Computed values

optB86b-vdW run on NaBi3S4 (space group C2/m) finished: net magnetization = 0.00 μB per atom
r2SCAN with HSE06 band edges run on tetragonal BaPt₂S₃ (barium platinum sulfide) (space group P4₁2₁2), Cl_S, site 8b at 0.17 0.26 0.75, in the growth that favours it most finished: charge-state +1 formation energy (E_F at the VB maximum) = 0.71 eV, charge-state -1 formation energy (E_F at the VB maximum) = 3.81 eV